tetragonal VCrRhPt in I4̄m2 was studied in r²SCAN, where its compression modulus equals 199 GPa.
orthorhombic Sr₂La₂O₅ in Cmce was studied in r²SCAN, where its cell volume per atom equals 15.9 Å3/atom.
tetragonal CaAuAl₆ in P4/mmm was studied in GGA-PBEsol, where its lowest zone-centre optic mode frequency (negative when imaginary) equals 88.52 cm⁻¹, its phonon-limited in-plane resistivity ρ_ab at 300 K equals 10.38 uOhm cm, its 300 K lattice-scattering resistivity along c equals 18.10 uOhm cm, its total EPC strength λ equals 0.194 and its electronic mean free path ℓ at 300 K equals 22.87 nm.
Within r2SCAN+rVV10, melt-quenched amorphous AlLaON (26.9 at.% Al, 17.9 at.% La, 30.9 at.% O and 24.3 at.% N) (remark: a learned potential made the glass) is found to have a phonon heat capacity C_v(100 K) in the harmonic approximation of 0.178 J/(g K), a phonon heat capacity C_v(150 K) in the harmonic approximation of 0.269 J/(g K), a phonon heat capacity C_v(200 K) in the harmonic approximation of 0.343 J/(g K), a phonon heat capacity C_v(250 K) in the harmonic approximation of 0.401 J/(g K), a phonon heat capacity C_v(300 K) in the harmonic approximation of 0.445 J/(g K) and a phonon heat capacity C_v(400 K) in the harmonic approximation of 0.503 J/(g K).
Within r²SCAN, tetragonal RbZn₄P₃ in P4/mmm is found to have an average electronic contribution to the dielectric constant of 8.50.
Within r²SCAN, tetragonal La₂YRh₄Sb₃ in P4̄m2 is found to have a cell volume per atom of 22.4 Å3/atom.
Within r²SCAN, half-Heusler YPdSb in F-43m is found to have an average electronic contribution to the dielectric constant of 15.69.
Within r²SCAN, monoclinic Na₂PtIr₂Se₆ in C2/m is found to have a main component V_zz of the EFG tensor at Na of -0.132 ×10²¹ V/m², an asymmetry parameter η of the Na EFG tensor of 0.38, an absolute value of eQV_zz/h at the sodium nucleus of 0.332 MHz and a max. NQR freq. (Na) of 0.170 MHz.